First-principles data

- As2Se3 glass: r²SCAN+rVV10 (remark: a learned potential made the glass) harmonic vibrational heat capacity per unit mass at 100 K 0.226 J/(g K), harmonic vibrational heat capacity per unit mass at 150 K 0.269 J/(g K), harmonic vibrational heat capacity per unit mass at 200 K 0.289 J/(g K), harmonic vibrational heat capacity per unit mass at 250 K 0.300 J/(g K), harmonic vibrational heat capacity per unit mass at 300 K 0.307 J/(g K), harmonic vibrational heat capacity per unit mass at 400 K 0.313 J/(g K)
- In15.3Si8.9Ga8.2Sn4.8O62.8 glass: r²SCAN+rVV10 (remark: a learned potential made the glass) harmonic vibrational heat capacity per unit mass at 100 K 0.185 J/(g K), harmonic vibrational heat capacity per unit mass at 150 K 0.271 J/(g K), harmonic vibrational heat capacity per unit mass at 200 K 0.338 J/(g K), harmonic vibrational heat capacity per unit mass at 250 K 0.391 J/(g K), harmonic vibrational heat capacity per unit mass at 300 K 0.431 J/(g K), harmonic vibrational heat capacity per unit mass at 400 K 0.486 J/(g K)
- silicon-selenium glass (38 at.% Si and 62 at.% Se): r²SCAN+rVV10 (remark: a learned potential made the glass) harmonic vibrational heat capacity per unit mass at 500 K 0.398 J/(g K), harmonic vibrational heat capacity per unit mass at 600 K 0.404 J/(g K)
- In24.4Si8Mg7.6O60.1 glass: r²SCAN+rVV10 (remark: a learned potential made the glass) harmonic vibrational heat capacity per unit mass at 100 K 0.186 J/(g K), harmonic vibrational heat capacity per unit mass at 150 K 0.277 J/(g K), harmonic vibrational heat capacity per unit mass at 200 K 0.349 J/(g K), harmonic vibrational heat capacity per unit mass at 250 K 0.402 J/(g K), harmonic vibrational heat capacity per unit mass at 300 K 0.442 J/(g K), harmonic vibrational heat capacity per unit mass at 400 K 0.496 J/(g K)
- indium-arsenic-selenium glass (17 at.% In, 26 at.% As and 57 at.% Se): r²SCAN+rVV10 (remark: a learned potential made the glass) harmonic vibrational heat capacity per unit mass at 500 K 0.292 J/(g K), harmonic vibrational heat capacity per unit mass at 600 K 0.294 J/(g K)
- gallium-arsenic-sulfur glass (18 at.% Ga, 29 at.% As and 53 at.% S): r²SCAN+rVV10 (remark: a learned potential made the glass) harmonic vibrational heat capacity per unit mass at 100 K 0.268 J/(g K), harmonic vibrational heat capacity per unit mass at 150 K 0.348 J/(g K), harmonic vibrational heat capacity per unit mass at 200 K 0.395 J/(g K), harmonic vibrational heat capacity per unit mass at 250 K 0.423 J/(g K), harmonic vibrational heat capacity per unit mass at 300 K 0.440 J/(g K), harmonic vibrational heat capacity per unit mass at 400 K 0.459 J/(g K)
- amorphous Al48Ge40Zr12 oxide: r²SCAN+rVV10 (remark: a learned potential made the glass) harmonic vibrational heat capacity per unit mass at 100 K 0.200 J/(g K), harmonic vibrational heat capacity per unit mass at 150 K 0.325 J/(g K), harmonic vibrational heat capacity per unit mass at 200 K 0.430 J/(g K), harmonic vibrational heat capacity per unit mass at 250 K 0.513 J/(g K), harmonic vibrational heat capacity per unit mass at 300 K 0.579 J/(g K), harmonic vibrational heat capacity per unit mass at 400 K 0.668 J/(g K)